Computed values

α-lead tetragermanate / r2SCAN shifted to the HSE06 gap / long-wavelength index of refraction: 1.88 / electronic contribution to the dielectric constant: 3.53 / refractive index at 589 nm: 1.91 / optical birefringence (λ → ∞): 0.031 / optical birefringence at 589 nm: 0.035 / Vd: 38 [expt.: PbGe4O9 (otjisumeite): refractive index 1.92 (single crystal, at 589 nm, least principal value)]
triclinic C15H13BrCl2N2O3 (P-1) / r2SCAN+rVV10 shifted to the HSE06 gap / long-wavelength index of refraction: 1.81 / electronic contribution to the dielectric constant: 3.28 / refractive index at 589 nm: 1.86 / optical birefringence (λ → ∞): 0.417 / optical birefringence at 589 nm: 0.472 / Vd: 20
triclinic N2OZr2 (P1) / r2SCAN shifted to the HSE06 gap / long-wavelength index of refraction: 2.58 / electronic contribution to the dielectric constant: 6.63 / refractive index at 589 nm: 2.71 / optical birefringence (λ → ∞): 0.033 / optical birefringence at 589 nm: 0.040 / Vd: 15
monoclinic CaInLiN2 (P21/c) / r2SCAN shifted to the HSE06 gap / long-wavelength index of refraction: 2.42 / electronic contribution to the dielectric constant: 5.84 / refractive index at 589 nm: 2.73 / optical birefringence (λ → ∞): 0.146 / optical birefringence at 589 nm: 0.217 / direct absorption onset at α = 1 μm⁻¹: 2.12 eV
trigonal F6GaInV (P312) / r2SCAN+U shifted to the HSE06 gap / long-wavelength index of refraction: 1.60 / electronic contribution to the dielectric constant: 2.55 / refractive index at 589 nm: 1.63 / optical birefringence (λ → ∞): 0.014 / optical birefringence at 589 nm: 0.018 / Vd: 26
Na2Mn2Cl3F3 (R32) / r2SCAN+U shifted to the HSE06 gap / long-wavelength index of refraction: 1.62 / electronic contribution to the dielectric constant: 2.63 / refractive index at 589 nm: 1.64 / optical birefringence (λ → ∞): 0.013 / optical birefringence at 589 nm: 0.014 / Vd: 45
tetragonal CuEuFeO5Ra (P4mm) / r2SCAN+U shifted to the HSE06 gap / long-wavelength index of refraction: 2.21 / electronic contribution to the dielectric constant: 4.91 / refractive index at 589 nm: 2.33 / optical birefringence (λ → ∞): 0.254 / optical birefringence at 589 nm: 0.352 / Vd: 11
C14H18N4O3 (P-1) / r2SCAN+rVV10 shifted to the HSE06 gap / long-wavelength index of refraction: 1.72 / electronic contribution to the dielectric constant: 2.95 / refractive index at 589 nm: 1.76 / optical birefringence (λ → ∞): 0.262 / optical birefringence at 589 nm: 0.298 / Vd: 24
monoclinic Al2F7Rb (P2/m) / r2SCAN shifted to the HSE06 gap / long-wavelength index of refraction: 1.36 / electronic contribution to the dielectric constant: 1.85 / refractive index at 589 nm: 1.37 / optical birefringence (λ → ∞): 0.013 / optical birefringence at 589 nm: 0.014 / Vd: 130
Ag3ClF4 (Cc) / r2SCAN shifted to the HSE06 gap / long-wavelength index of refraction: 3.75 / electronic contribution to the dielectric constant: 14.1 / optical birefringence (λ → ∞): 2.048 / optical birefringence at 589 nm: 1.089 / direct absorption onset at α = 1 μm⁻¹: 0.87 eV
SrCu2(BO3)2 (I-42m) / r2SCAN shifted to the HSE06 gap / long-wavelength index of refraction: 1.73 / electronic contribution to the dielectric constant: 3.01 / refractive index at 589 nm: 1.77 / optical birefringence (λ → ∞): 0.201 / optical birefringence at 589 nm: 0.230 / Vd: 30
triclinic Co4O12RaSr3 (P1) / r2SCAN+U shifted to the HSE06 gap / long-wavelength index of refraction: 2.33 / electronic contribution to the dielectric constant: 5.44 / refractive index at 589 nm: 2.51 / optical birefringence (λ → ∞): 0.306 / optical birefringence at 589 nm: 0.375 / Vd: 8.6